First-principles data

| crystal | space group | system | method | result |
|---|---|---|---|---|
| PtVB5As2P4O26 | P2 | - | HSE06 | calculated smallest valence-to-conduction band separation at the same k-point 2.33 eV |
| monoclinic Sr2SiO4 | - | Al(Si), Δμ at the growth limit of lowest defect ΔHf | r2SCAN with HSE06 band edges | defect formation energy ΔHD,q (q = +2, EF = EV) 0.12 eV; defect formation energy ΔHD,q (q = 0, EF = EV) 1.13 eV; defect formation energy ΔHD,q (q = -1, EF = EV) 2.50 eV |